Within r2SCAN, WTc2O6 [P42/mnm] is found to have a formation energy per atom of -1.82 eV atom⁻¹.